First-principles data

[DFT (r2SCAN)] rhombohedral CaAg4Ga2 (R-3m, No. 166): energy above hull = 98 meV/atom, cohesive energy = 2.91 eV/atom, states at Fermi level = 0.34 per eV per atom, unenhanced Sommerfeld coefficient = 5.60 mJ/(mol K²), density = 7.35 g/cm³
[DFT (r2SCAN)] orthorhombic Au3Zn5 (Cmmm, No. 65): energy above hull = 35 meV/atom, cohesive energy = 2.37 eV/atom, states at Fermi level = 0.23 per eV per atom, unenhanced Sommerfeld coefficient = 4.40 mJ/(mol K²), density = 12.43 g/cm³, formation energy with spin-orbit coupling = -0.180 eV/atom
[DFT (r2SCAN)] tetragonal Sr2Ir3AuSb4 (P-4m2, No. 115): energy above hull = 107 meV/atom, cohesive energy = 4.42 eV/atom, states at Fermi level = 0.45 per eV per atom, unenhanced Sommerfeld coefficient = 10.6 mJ/(mol K²), density = 10.4 g/cm³, formation energy with spin-orbit coupling = -0.556 eV/atom
[DFT (r2SCAN)] Ca2C2H (C2/c): energy above hull = 121 meV/atom, cohesive energy = 4.61 eV/atom, states at Fermi level = 0.35 per eV per atom, unenhanced Sommerfeld coefficient = 4.10 mJ/(mol K²), density = 2.03 g/cm³
[DFT (r2SCAN)] tetragonal CaPdBN (P4/nmm, No. 129): energy above hull = 11 meV/atom, cohesive energy = 5.33 eV/atom, states at Fermi level = 0.09 per eV per atom, unenhanced Sommerfeld coefficient = 0.88 mJ/(mol K²), density = 5.28 g/cm³
[DFT (r2SCAN)] hexagonal Ca2Mg6Ge3 (P-62m, No. 189): energy above hull = 119 meV/atom, cohesive energy = 2.71 eV/atom, states at Fermi level = 0.28 per eV per atom, unenhanced Sommerfeld coefficient = 7.2 mJ/(mol K²), density = 2.83 g/cm³
[DFT (r2SCAN)] orthorhombic Mn3Fe (Amm2, No. 38): energy above hull = 150 meV/atom, cohesive energy = 3.44 eV/atom, states at Fermi level = 0.96 per eV per atom, unenhanced Sommerfeld coefficient = 9.04 mJ/(mol K²), density = 6.89 g/cm³
[DFT (r2SCAN)] rhombohedral ScTiAs2 (R-3m, No. 166): energy above hull = 51 meV/atom, cohesive energy = 4.89 eV/atom, states at Fermi level = 0.48 per eV per atom, unenhanced Sommerfeld coefficient = 4.48 mJ/(mol K²), density = 5.36 g/cm³
[DFT (r2SCAN)] tetragonal Sr2Au3ZnGe4 (P-4m2, No. 115): energy above hull = 13 meV/atom, cohesive energy = 3.59 eV/atom, states at Fermi level = 0.33 per eV per atom, unenhanced Sommerfeld coefficient = 7.8 mJ/(mol K²), density = 8.80 g/cm³, formation energy with spin-orbit coupling = -0.518 eV/atom
[DFT (r2SCAN)] TaCrGaC (P63mc): energy above hull = 93 meV/atom, cohesive energy = 5.79 eV/atom, states at Fermi level = 0.33 per eV per atom, unenhanced Sommerfeld coefficient = 3.16 mJ/(mol K²), density = 9.90 g/cm³, formation energy with spin-orbit coupling = -0.316 eV/atom
[DFT (r2SCAN)] orthorhombic CuZrVS4 (Imma, No. 74): energy above hull = 8 meV/atom, cohesive energy = 5.02 eV/atom, states at Fermi level = 0.32 per eV per atom, unenhanced Sommerfeld coefficient = 5.25 mJ/(mol K²), density = 4.21 g/cm³
[DFT (r2SCAN)] TiVIn2 (P4/mmm): energy above hull = 54 meV/atom, cohesive energy = 3.68 eV/atom, states at Fermi level = 0.61 per eV per atom, unenhanced Sommerfeld coefficient = 5.76 mJ/(mol K²), density = 7.24 g/cm³